Calculated properties

Formula  Functional  Remark  Valence offset (film less substrate) [eV]  Conduction offset (film less substrate) [eV]
R3m MoS2(0001) on P-3m1 Ge2Sb2Te5(0001)  r²SCAN+rVV10 with HSE06 band edges  -  -0.905  0.173
cubic Ar(110) deposited on orthorhombic GdAlO₃(100)  r²SCAN+rVV10 with HSE06 band edges  4f levels left out  -3.64  -0.06